Computed values

Crystal & Space group & Case & Functional & Mean electron mass [electron masses] \\
\hline
SrZn$_{2}$F$_{6}$ & C2/m, #12 & - & DFT (LDA) & 0.53 \\
CsCrO3(OH) & P21/c & - & DFT-r2SCAN & 5.80 \\
Rb$_{4}$Y$_{3}$PuO$_{8}$ & R$\bar{3}$m, #166 & - & DFT-r2SCAN & 0.61 \\
C16H2Br2F10N4 & P-1 & - & r²SCAN+rVV10 & 16.00 \\
Rb$_{2}$ZnPdF$_{6}$ & Fm$\bar{3}$m, #225 & - & DFT-r2SCAN & 2.60 \\
C$_{2}$H$_{4}$Li$_{2}$N$_{2}$O$_{6}$S & P2$_{1}$/c, #14 & - & r²SCAN+rVV10 & 4.90 \\
CdNpBr6 & C2/m & - & r²SCAN+rVV10 & 20.00 \\
Tl$_{2}$PbThS$_{4}$ & P2/m, #10 & - & r²SCAN+rVV10 & 0.40 \\
LiSb$_{3}$O$_{4}$Br$_{2}$ & Amm2, #38 & (100) plane strained biaxially by -1% & DFT-PBEsol & 0.56 \\
CaAgIrF6 & P-31c & - & DFT-r2SCAN & 0.63 \\
Cs$_{2}$CdSnI$_{6}$ & Fm$\bar{3}$m, #225 & - & r²SCAN+rVV10 & 0.20 \\
BaScO$_{2}$F & P4/mmm, #123 & - & DFT-r2SCAN & 0.91 \\
LaGeSbO6 & P312 & - & DFT-r2SCAN & 0.51 \\
Pd(NO3)2·2H2O & P21/c & - & r²SCAN+rVV10 & 4.20 \\
Fr$_{2}$NiF$_{4}$ & I4/mmm, #139 & - & r²SCAN+U & 7.90 \\
Y$_{2}$MgCoO$_{6}$ & P2$_{1}$/c, #14 & - & r²SCAN+U & 5.00 \\